Calculated properties

[HSE] As1 In1 Se3 Zn3 (space group Pmm2): total magnetic moment per atom = 0.00 μB/atom
[r²SCAN] Cd2 Ir1 Na3 O6 (space group C2/m): total magnetic moment per atom = 0.00 μB/atom
[r²SCAN] As1 C1 Zr2 (space group P6_3/mmc): total magnetic moment per atom = 0.00 μB/atom
[r²SCAN] Ca3 In4 Y1 (space group P4/mmm): total magnetic moment per atom = 0.00 μB/atom
[r²SCAN] Ni1 Pd6 Sb1 (space group C2/m): total magnetic moment per atom = 0.19 μB/atom
[r²SCAN] F8 Na2 Rb1 Sn1 (space group P2/m): total magnetic moment per atom = 0.00 μB/atom
[r²SCAN+rVV10] Fe5 Ge1 (space group Cmmm): total magnetic moment per atom = 2.18 μB/atom
[r²SCAN+rVV10] Ba4 Mg1 (space group C2/m) (remark: the magnetic order is undecided): total magnetic moment per atom = 0.08 μB/atom
[r²SCAN] La3 O10 Os2 (space group C2/m): total magnetic moment per atom = 0.00 μB/atom
[r²SCAN] Na15SrIn4O9F11 (space group Pm): total magnetic moment per atom = 0.00 μB/atom
[r²SCAN] Co1 Mn2 Ti1 (space group F-43m): total magnetic moment per atom = 0.25 μB/atom
[r²SCAN] Ni1 Rh1 S4 V1 (space group Imma): total magnetic moment per atom = 0.03 μB/atom
[r²SCAN] Cu4 Ni3 Zn1 (space group C2/m) (remark: the magnetic order is undecided): total magnetic moment per atom = 0.00 μB/atom
[r²SCAN+rVV10] Cs3 Np1 Sb2 Te6 (space group C2/m): total magnetic moment per atom = 0.00 μB/atom
[r²SCAN] TiCoRh (space group P2/c) (remark: doubtful: it relaxed to a cell whose proportions differ from the given one's by over 8%): total magnetic moment per atom = 0.37 μB/atom
[GGA-PBEsol] Cl6 Re1 Tl2 (space group Fm-3m) (remark: not the ground state): total magnetic moment per atom = 0.33 μB/atom
[r²SCAN] O5 Si1 V2 (space group I4_1/amd), -3% uniaxial strain along [001]: total magnetic moment per atom = 0.50 μB/atom
[r²SCAN] Cr1 Cu3 S4 (space group P-43m): total magnetic moment per atom = 0.12 μB/atom
[r²SCAN] Ru1 Ta1 Ti4 (space group C2/m): total magnetic moment per atom = 0.00 μB/atom
[r²SCAN] Be8 Co1 Ni4 (space group C2/m): total magnetic moment per atom = 0.00 μB/atom
[optB88-vdW] Fe1 Ir4 Rh3 (space group C2/m): total magnetic moment per atom = 0.38 μB/atom
[r²SCAN] Rh1 Ru1 Sc6 (space group I4/mmm): total magnetic moment per atom = 0.40 μB/atom
[r²SCAN+rVV10] Br1 Ca1 Mg1 Sb1 (space group P6_3mc): total magnetic moment per atom = 0.00 μB/atom
[r²SCAN] F12 K4 Si1 Ti1 (space group P-3m1): total magnetic moment per atom = 0.00 μB/atom
[r²SCAN+rVV10] Bi1 Se2 Sr4 (space group Cmcm): total magnetic moment per atom = 0.00 μB/atom
[r²SCAN] BaInVF6 (space group P3m1), spins 120° spiral: total magnetic moment per atom = 0.00 μB/atom
[HSE] manganese(II) sulfide (MnS) (space group P4_2/mnm), at 7.5 GPa: total magnetic moment per atom = 0.00 μB/atom
[r²SCAN] TiV3Pd12 (space group P4/mmm): total magnetic moment per atom = 0.00 μB/atom
[r²SCAN+U] Fe2 O6 Sc1 Ti1 (space group R3): total magnetic moment per atom = 0.10 μB/atom
[r²SCAN] Li1 N1 Ru7 (space group Amm2): total magnetic moment per atom = 0.00 μB/atom
[optB86b-vdW] Ge2 Se3 (space group R-3m): total magnetic moment per atom = 0.00 μB/atom
[LAK] Ag1 F4 Ru1 (space group P2_1/c) (remark: the magnetic order is undecided): total magnetic moment per atom = 0.17 μB/atom